Computed values

According to PBEsol, AsTaO4 (Cmmm) has a cell volume of 144.5 Å³, a number of formula units Z of 2 and a volume per atom of 12.04 Å³.
According to r²SCAN+SOC, Sr2Zn6In (P-3m1) has a volume of the conventional unit cell of 189.7 Å³ and a number of atoms in the cell of 9.
At the rev-vdW-DF2 level, beta-GaSe (P63/mmc) shows a cell volume (Z = 4) of 201.0 Å³.
At the MACE-MPA-0 (machine-learned potential) level, IrHf2Si2 (P4/mbm) shows a unit cell volume (Z = 2) of 161.4 Å³.
According to r2SCAN, IrBaSi3 (I4mm) has a unit cell volume (Z = 2) of 193.9 Å³ and a volume per atom of 19.39 Å³.
At the r²SCAN+rVV10 level, RuTcTiSb (P4mm) shows a cell volume of 62.24 Å³ and a number of formula units Z of 1.
According to B3LYP, SnGa4Se7 (Pc) has a cell volume (Z = 2) of 705.8 Å³.
At the r2SCAN level, PbPtBaH2 (P6_3/mmc) shows a volume of the conventional unit cell of 193.7 Å³, a number of atoms in the cell of 10 and a volume per atom of 19.37 Å³.
According to r²SCAN-L, AuAgY2Sr2Se6 (Amm2) has a volume of the conventional unit cell (Z = 2) of 615.1 Å³ and a volume per atom of 25.63 Å³.
According to r2SCAN, Zr4Rb2O9 (R3m) has a unit cell volume (hexagonal axes, Z = 3) of 699.3 Å³ and a volume per atom of 15.54 Å³.
At the r²SCAN+U+rVV10 level, Cs3Ag2MnBr9 (P-3m1) shows a conventional cell volume (Z = 1) of 463.9 Å³.
According to r2SCAN, TlI-type tin monosulfide has a conventional cell volume (Z = 4) of 197.2 Å³.
According to MACE-MPA-0+D3(BJ) (machine-learned potential), AlYSc2O6 (P-6m2) has a conventional cell volume (10 atoms) of 123.9 Å³.
According to r2SCAN, Al2MoAs2S2 (R3m) has a unit cell volume (hexagonal axes, 21 atoms) of 436.2 Å³.
According to r2SCAN, Y4Ru4Ga (C2/m) has a unit cell volume (18 atoms) of 384.0 Å³ and a volume per atom of 21.33 Å³.
At the AM05 level, matlockite-type barium fluorochloride (P4/nmm) shows a volume of the conventional unit cell (Z = 2) of 138.8 Å³ and a volume per atom of 23.14 Å³.
According to r²SCAN+rVV10, InCo2Ta2Sb (P-4m2) has a volume of the unit cell (6 atoms) of 102.5 Å³ and a volume per atom of 17.09 Å³.
At the r2SCAN level, Co9MnZrTm5Si2 (R3m) shows a volume of the unit cell (hexagonal axes, 54 atoms) of 815.4 Å³ and a volume per atom of 15.10 Å³.
According to r²SCAN+rVV10, Bi2Mg5Te2 (P4_2/nmc) has a unit cell volume (72 atoms) of 2306 Å³.
According to r²SCAN+rVV10, Au4NBr (P-43m) has a unit-cell volume (Z = 1) of 134.6 Å³.
At the r2SCAN level, Ga3YAs4 (Pmm2) shows a cell volume V of 203.5 Å³, a number of formula units Z of 1 and a volume per atom of 25.43 Å³.
According to r2SCAN, Bi2Hg2RbCs (P4mm) has a unit cell volume of 235.5 Å³ and a number of formula units Z of 1.
According to r²SCAN+U, RuCoLa2O6 (P2_1/c) has a unit cell volume (Z = 2) of 249.6 Å³.
At the OFR2 level, AgMg5 (P-62m) shows a cell volume (Z = 1) of 120.3 Å³.